Simulation summary

At the Boltzmann equation in r²SCAN level, the manganese titanium selenide MnTi3Se6 [No. 148] shows a share of the lattice thermal conductivity that is tunnelling between modes at 300 K by the Boltzmann equation in r2SCAN of 10.05 % and a mean width of the phonons, as a share of their frequency, at 300 K by the Boltzmann equation in r2SCAN of 3.28 %. According to r²SCAN, the hafnium silicide Hf3Si5 [No. 63] has a density of 8.76 g/cm³, an energy above competing phases of 203 meV/atom, a cohesive energy of 5.74 eV/atom and a states at Fermi level of 0.49 per eV per atom. At the r²SCAN shifted to the HSE06 gap level, SrY2PtO5 [P4/mbm] shows a refractive index at 589 nm (across c) of 2.18 and a refractive index at 589 nm (along c) of 2.24. According to PBEsol, with the gap widened to HSE06's, LiSbO3 [No. 148] has an electronic permittivity with the gap widened to HSE06's of 3.2 and a static permittivity with the gap widened to HSE06's of 10.2. At the r²SCAN+U level, FeAsO4 [No. 2] shows an elastic constant (C24) of 27.9 GPa, an elastic constant (C25) of 1.2 GPa, an elastic constant (C26) of -21.1 GPa, an elastic constant (C34) of 28.3 GPa, an elastic constant (C35) of 7.6 GPa and an elastic constant (C36) of -9.8 GPa. According to r²SCAN, the tungsten aluminum silicide W6AlSi [No. 200] has a plasma frequency of 5.33 eV, a rms Fermi velocity of 6.03 ×10⁵ m/s and a resistivity times mean free path of 11.0 ×10⁻¹⁶ Ω m². According to r²SCAN with spin–orbit coupling, the rubidium magnesium bromide Rb2MgBr4 [No. 139] has a valence split off energy of 0.26 eV, a valence spin splitting of 0.00 meV, a valence spin splitting coefficient α of 0.00 eV Å, a conduction spin splitting of 0.00 meV and a conduction spin splitting coefficient α of 0.00 eV Å. At the r²SCAN+rVV10 level, the platinum tin selenide Pt2SnSe6 [No. 12] (at T = 600 K) shows a lattice thermal conductivity of 9.2 W/(m K), an isotopically pure lattice thermal conductivity of 9.4 W/(m K), a lattice thermal conductivity in 100 nm grains of 5.8 W/(m K), a lattice thermal diffusivity of 5.3 mm²/s, an isochoric heat capacity of 1.74 MJ/(m³ K) and a heat capacity weighted anharmonic linewidth percent of frequency of 1.1. According to r²SCAN+rVV10, amorphous 69.7SiO2-12.4Al2O3-18CaO (mol%) (remark: a learned potential made the glass) has a density of 2.59 g/cm³. According to r²SCAN+rVV10, the barium zinc bismuth oxide Ba2Zn2Bi2O [No. 194] has a formation energy of -1.24 eV/atom. According to r²SCAN+rVV10, the cesium lithium indium chloride Cs2LiInCl6 [No. 166] has a rms displacement along one axis at 298 K (Cs) of 0.151 Å, a rms displacement along one axis at 298 K (Li) of 0.178 Å, a rms displacement along one axis at 298 K (In) of 0.112 Å and a rms displacement along one axis at 298 K (Cl) of 0.146 Å. At the r²SCAN level, Na3LiC4N4 [Pm] shows a volume of 23.9 Å³/atom.